## BaSr2Bi2 (P-3m1, trigonal)
HSE06 + SOC results
intrinsic a-axis thermopower at 600 K: -760 uV/K
intrinsic a-axis thermopower at 900 K: -500 uV/K
Seebeck coefficient Sc of the undoped material at 600 K: -173 uV/K
Seebeck coefficient Sc of the undoped material at 900 K: -208 uV/K

## MgHg2CdTe4 (I-42m, tetragonal)
HSE06 + SOC results
S (undoped, 600 K): -505 uV/K
S (undoped, 900 K): -328 uV/K

## BaAg2SnSe4 (I222, orthorhombic)
r2SCAN + SOC results
remark: The undoped crystal's own electrons and holes change the coefficient by 10 μV/K or more up to 10¹⁸ per cm³ at 600 K and up to 10¹⁹ at 900 K, and the second set's often at heavier doping and lower temperature too. Those values hang on the gap, and on giving electrons and holes the same relaxation time. r2SCAN usually makes a gap too narrow. HSE06 gives these bands a gap of 0.88 eV
intrinsic a-axis thermopower at 300 K: -237 uV/K
intrinsic a-axis thermopower at 600 K: -130 uV/K
intrinsic a-axis thermopower at 900 K: -61 uV/K
Seebeck coefficient Sb of the undoped material at 300 K: 59 uV/K
Seebeck coefficient Sb of the undoped material at 600 K: 72 uV/K
Seebeck coefficient Sb of the undoped material at 900 K: 114 uV/K

## AgHg2BSe4 (I-4, tetragonal)
r2SCAN + SOC results
remark: The undoped crystal's own electrons and holes change the coefficient by 10 μV/K or more up to 10¹⁸ per cm³ at 300 K, up to 10¹⁹ at 600 K and up to 10²⁰ at 900 K, and the second set's often at heavier doping and lower temperature too. Those values, of which some even have their sign reversed, hang on the gap, and on giving electrons and holes the same relaxation time. r2SCAN usually makes a gap too narrow. HSE06 gives these bands a gap of 0.59 eV
intrinsic a-axis thermopower at 300 K: -154 uV/K
intrinsic a-axis thermopower at 600 K: -103 uV/K
intrinsic a-axis thermopower at 900 K: -89 uV/K
Seebeck coefficient Sc of the undoped material at 300 K: -111 uV/K
Seebeck coefficient Sc of the undoped material at 600 K: -79 uV/K
Seebeck coefficient Sc of the undoped material at 900 K: -62 uV/K